Computed values

r2SCAN gives La4Ag3Ga2 (P-3m1) an average atomic basin volume of lanthanum from Bader analysis of 24.8 Å³, an average atomic basin volume of silver from Bader analysis of 26.3 Å³ and an average atomic basin volume of gallium from Bader analysis of 28.1 Å³.
r2SCAN+U predicts that AlMoO4 (Cmmm) has an average atomic basin volume of aluminum from Bader analysis of 3.3 Å³, an average atomic basin volume of molybdenum from Bader analysis of 9.1 Å³ and an average atomic basin volume of oxygen from Bader analysis of 11.9 Å³.
r2SCAN+rVV10 predicts that BaLa2Te4 (Pnma) has an average atomic basin volume of barium from Bader analysis of 28.9 Å³, an average atomic basin volume of lanthanum from Bader analysis of 23.9 Å³ and an average atomic basin volume of tellurium from Bader analysis of 46.5 Å³.
r2SCAN predicts that Sr3AgSi2 (Pnma) has an average atomic basin volume of strontium from Bader analysis of 22.6 Å³, an average atomic basin volume of silver from Bader analysis of 27.6 Å³ and an average atomic basin volume of silicon from Bader analysis of 42.5 Å³.
r2SCAN predicts that Na2SrCdF6 (P2_1/c) has an average atomic basin volume of sodium from Bader analysis of 8.8 Å³, an average atomic basin volume of strontium from Bader analysis of 17.4 Å³, an average atomic basin volume of cadmium from Bader analysis of 14.5 Å³ and an average atomic basin volume of fluorine from Bader analysis of 16.9 Å³.
r2SCAN gives AuInSn (P42/mmc) an average atomic basin volume of gold from Bader analysis of 26.1 Å³, an average atomic basin volume of indium from Bader analysis of 22.5 Å³ and an average atomic basin volume of tin from Bader analysis of 24.8 Å³.
r2SCAN+U predicts that Mn2Ti3W(PO4)6 (R3) has an average atomic basin volume of manganese from Bader analysis of 11.7 Å³, an average atomic basin volume of titanium from Bader analysis of 7.3 Å³, an average atomic basin volume of tungsten from Bader analysis of 13.2 Å³, an average atomic basin volume of phosphorus from Bader analysis of 2.8 Å³ and an average atomic basin volume of oxygen from Bader analysis of 15.5 Å³.
r2SCAN gives Cs2Tl3F5 (C2/m) an average atomic basin volume of cesium from Bader analysis of 35.0 Å³, an average atomic basin volume of thallium from Bader analysis of 29.2 Å³ and an average atomic basin volume of fluorine from Bader analysis of 16.4 Å³.
r2SCAN predicts that V4AuGa (Cmmm) has an average atomic basin volume of vanadium from Bader analysis of 12.2 Å³, an average atomic basin volume of gold from Bader analysis of 21.9 Å³ and an average atomic basin volume of gallium from Bader analysis of 16.7 Å³.
r2SCAN predicts that AgIn5 (P4/mmm) has an average atomic basin volume of silver from Bader analysis of 20.8 Å³ and an average atomic basin volume of indium from Bader analysis of 25.0 Å³.
r2SCAN predicts that LiRhPdIn (F-43m) has an average atomic basin volume of lithium from Bader analysis of 3.1 Å³, an average atomic basin volume of rhodium from Bader analysis of 20.8 Å³, an average atomic basin volume of palladium from Bader analysis of 20.2 Å³ and an average atomic basin volume of indium from Bader analysis of 15.9 Å³.
r2SCAN+rVV10 predicts that Ba3La3YSe8 (R-3m) has an average atomic basin volume of barium from Bader analysis of 28.5 Å³, an average atomic basin volume of lanthanum from Bader analysis of 23.2 Å³, an average atomic basin volume of yttrium from Bader analysis of 15.7 Å³ and an average atomic basin volume of selenium from Bader analysis of 39.2 Å³.